Crystal  Symmetry  System  Theory  Remark  Result
Mo3Ag2Te3O16  C2  conduction-band electrons  r²SCAN + SOC  -  peak τ-scaled power factor σS²/τ at room temperature 4.6 ×10¹⁰ W/(m K² s); peak τ-scaled power factor σS²/τ at 600 K 5.5 ×10¹⁰ W/(m K² s); peak τ-scaled power factor σS²/τ at 900 K 5.7 ×10¹⁰ W/(m K² s)
Na3AlH2P2O9  C2/m  conduction-band electrons  HSE06 + SOC  -  peak τ-scaled power factor σS²/τ at room temperature 3.0 ×10¹⁰ W/(m K² s); peak τ-scaled power factor σS²/τ at 600 K 8.3 ×10¹⁰ W/(m K² s); peak τ-scaled power factor σS²/τ at 900 K 15 ×10¹⁰ W/(m K² s)
CdCu2O4  I4_1/a  conduction-band electrons  r²SCAN + SOC  The undoped crystal's own electrons and holes change the coefficient by 10 μV/K or more up to 10¹⁹ per cm³ at 600 K and up to 10²⁰ at 900 K, and the second set's often at heavier doping and lower temperature too. Those values hang on the gap, and on giving electrons and holes the same relaxation time. r2SCAN usually makes a gap too narrow. HSE06 gives these bands a gap of 1.76 eV  peak τ-scaled power factor σS²/τ at room temperature 8.8 ×10¹⁰ W/(m K² s); peak τ-scaled power factor σS²/τ at 600 K 20 ×10¹⁰ W/(m K² s); peak τ-scaled power factor σS²/τ at 900 K 28 ×10¹⁰ W/(m K² s)
CuBaAs  P6_3/mmc  holes  HSE06 + SOC  -  (S²σ/τ)_max at room temperature subject to abs(S) ≥ 100 μV/K 2.7 ×10¹⁰ W/(m K² s)
Li8SiO6  P6_3cm  holes  r²SCAN + SOC  The holes are so heavy that they may hop rather than move in bands, which the calculation assumes  peak τ-scaled power factor σS²/τ at room temperature 14 ×10¹⁰ W/(m K² s); peak τ-scaled power factor σS²/τ at 600 K 17 ×10¹⁰ W/(m K² s); peak τ-scaled power factor σS²/τ at 900 K 17 ×10¹⁰ W/(m K² s)
ScAgSeS  R3m  conduction-band electrons  HSE06 + SOC  -  peak τ-scaled power factor σS²/τ at room temperature 19 ×10¹⁰ W/(m K² s); peak τ-scaled power factor σS²/τ at 600 K 47 ×10¹⁰ W/(m K² s); peak τ-scaled power factor σS²/τ at 900 K 77 ×10¹⁰ W/(m K² s)
C6H4BrCu2N5  Cc  electrons  r²SCAN + SOC  The undoped crystal's own electrons and holes change the coefficient by 10 μV/K or more up to 10¹⁸ per cm³ at 900 K, and the second set's often at heavier doping and lower temperature too. Those values hang on the gap, and on giving electrons and holes the same relaxation time. r2SCAN usually makes a gap too narrow; The electrons are so heavy that they may hop rather than move in bands, which the calculation assumes  peak τ-scaled power factor σS²/τ at room temperature 7.6 ×10¹⁰ W/(m K² s); peak τ-scaled power factor σS²/τ at 600 K 9.9 ×10¹⁰ W/(m K² s); peak τ-scaled power factor σS²/τ at 900 K 8.4 ×10¹⁰ W/(m K² s)
ordered Hg0.5Cd0.5S  R3m  holes  HSE06 + SOC  -  peak τ-scaled power factor σS²/τ at room temperature 13 ×10¹⁰ W/(m K² s); peak τ-scaled power factor σS²/τ at 600 K 37 ×10¹⁰ W/(m K² s); peak τ-scaled power factor σS²/τ at 900 K 65 ×10¹⁰ W/(m K² s)
Sc2SeS2  Immm  conduction-band electrons  HSE06 + SOC  -  peak τ-scaled power factor σS²/τ at room temperature 17 ×10¹⁰ W/(m K² s); peak τ-scaled power factor σS²/τ at 600 K 47 ×10¹⁰ W/(m K² s); peak τ-scaled power factor σS²/τ at 900 K 77 ×10¹⁰ W/(m K² s)
Sr6CuC2N7  P2_1/c  conduction-band electrons  r²SCAN + SOC  -  peak τ-scaled power factor σS²/τ at room temperature 7.9 ×10¹⁰ W/(m K² s); peak τ-scaled power factor σS²/τ at 600 K 19 ×10¹⁰ W/(m K² s); peak τ-scaled power factor σS²/τ at 900 K 30 ×10¹⁰ W/(m K² s)
Ba2SrTe3  P-3m1  holes  HSE06 + SOC  -  peak τ-scaled power factor σS²/τ at room temperature 5.8 ×10¹⁰ W/(m K² s); peak τ-scaled power factor σS²/τ at 600 K 15 ×10¹⁰ W/(m K² s)
Ga2ZnTe3S  P1  conduction-band electrons  HSE06 + SOC  -  (S²σ/τ)_max at room temperature subject to abs(S) ≥ 100 μV/K 2.1 ×10¹⁰ W/(m K² s); (S²σ/τ)_max at T = 600 K subject to abs(S) ≥ 100 μV/K 17 ×10¹⁰ W/(m K² s); (S²σ/τ)_max at T = 900 K subject to abs(S) ≥ 100 μV/K 44 ×10¹⁰ W/(m K² s)
PdPS  Pbcn  electrons  r²SCAN + SOC  The undoped crystal's own electrons and holes change the coefficient by 10 μV/K or more up to 10¹⁸ per cm³ at 900 K, and the second set's often at heavier doping and lower temperature too. Those values hang on the gap, and on giving electrons and holes the same relaxation time. r2SCAN usually makes a gap too narrow. HSE06 gives these bands a gap of 1.80 eV  peak τ-scaled power factor σS²/τ at room temperature 16 ×10¹⁰ W/(m K² s); peak τ-scaled power factor σS²/τ at 600 K 33 ×10¹⁰ W/(m K² s); peak τ-scaled power factor σS²/τ at 900 K 50 ×10¹⁰ W/(m K² s)
GaIrRuTi  F-43m  holes  HSE06 + SOC  -  peak τ-scaled power factor σS²/τ at room temperature 4.9 ×10¹⁰ W/(m K² s); peak τ-scaled power factor σS²/τ at 600 K 16 ×10¹⁰ W/(m K² s); peak τ-scaled power factor σS²/τ at 900 K 31 ×10¹⁰ W/(m K² s)
BaHI  P4/nmm  conduction-band electrons  HSE06 + SOC  -  (S²σ/τ)_max at T = 900 K subject to abs(S) ≥ 100 μV/K 16 ×10¹⁰ W/(m K² s)
Ba5Bi2O2  P4/mmm  holes  r²SCAN + SOC  The undoped crystal's own electrons and holes change the coefficient by 10 μV/K or more up to 10¹⁸ per cm³ at 300 K, up to 10¹⁹ at 600 K and up to 10¹⁹ at 900 K, and the second set's often at heavier doping and lower temperature too. Those values hang on the gap, and on giving electrons and holes the same relaxation time. r2SCAN usually makes a gap too narrow. HSE06 gives these bands a gap of 0.16 eV  (S²σ/τ)_max at room temperature subject to abs(S) ≥ 100 μV/K 1.6 ×10¹⁰ W/(m K² s); (S²σ/τ)_max at T = 600 K subject to abs(S) ≥ 100 μV/K 7.7 ×10¹⁰ W/(m K² s)